compound; symmetry; theory; electron-phonon coupling constant λ including spin-orbit coupling
Th2Pb; I4/mcm; linear response in PBEsol, with spin-orbit coupling; 0.34